We ran r²SCAN+rVV10 on amorphous B42Si30C21H7 at 2.500 g/cm³ (remark: a learned potential made the glass) and found that its phonon contribution to the entropy at 300 K is 1.24 k_B per atom and its energy of zero-point motion is 113 meV atom⁻¹. We ran r²SCAN+rVV10 on CrP$_{2}$S$_{6}$ (R3) and found that its S$_{vib}$(50 K) is 18.0 J/(mol K), its S$_{vib}$(100 K) is 65.7 J/(mol K), its S$_{vib}$(200 K) is 157.5 J/(mol K), its S$_{vib}$(298 K) is 229.5 J/(mol K), its S$_{vib}$(600 K) is 372.6 J/(mol K) and its S$_{vib}$(1000 K) is 484.2 J/(mol K). When a (110) slab of intermetallic WIr$_{3}$Co$_{2}$ (thickness t ≈ 8 Å (ordered-cell indices), Ru substitution at the outermost Co sites) is calculated with PBEsol+DMFT, the Sommerfeld coefficient γ is 28.836 mJ/(mol K²). We ran r2SCAN meta-GGA on scandium iridium silicide (Sc$_{2}$IrSi$_{3}$) (Cm) and found that its formation energy relative to the convex hull is 80 meV atom⁻¹, its energy of cohesion is 5.71 eV atom⁻¹, its DOS at E$_{F}$ is 0.53 per eV per atom, its bare Sommerfeld coefficient is 7.50 mJ/(mol K²), its density ρ is 6.25 g/cm3 and its energy of formation including the spin-orbit interaction is -0.844 eV atom⁻¹. When intermetallic Zr$_{3}$CoGa (C2/m) is calculated with r2SCAN meta-GGA, the formation energy relative to the convex hull is 147 meV atom⁻¹, the energy of cohesion is 5.23 eV atom⁻¹, the DOS at E$_{F}$ is 0.94 per eV per atom, the bare Sommerfeld coefficient is 11.05 mJ/(mol K²) and the density ρ is 6.93 g/cm3. We ran r2SCAN meta-GGA on Ni$_{4}$GeP (Pnma) and found that its formation energy relative to the convex hull is 20 meV atom⁻¹, its energy of cohesion is 4.71 eV atom⁻¹, its DOS at E$_{F}$ is 0.40 per eV per atom, its bare Sommerfeld coefficient is 5.70 mJ/(mol K²) and its density ρ is 8.22 g/cm3. When intermetallic PdCuAl$_{3}$ (Cmc2$_{1}$) is calculated with r2SCAN meta-GGA, the formation energy relative to the convex hull is 106 meV atom⁻¹, the energy of cohesion is 4.17 eV atom⁻¹, the DOS at E$_{F}$ is 0.15 per eV per atom, the bare Sommerfeld coefficient is 1.80 mJ/(mol K²) and the density ρ is 5.86 g/cm3. When CuB2S4O16 (P-1, triclinic) is calculated with r2SCAN meta-GGA, the heat capacity at constant volume (50 K) is 58 J/(mol K), the heat capacity at constant volume (100 K) is 129 J/(mol K), the heat capacity at constant volume (200 K) is 244 J/(mol K), the heat capacity at constant volume (298 K) is 329 J/(mol K), the heat capacity at constant volume (600 K) is 472 J/(mol K) and the heat capacity at constant volume (1000 K) is 529 J/(mol K).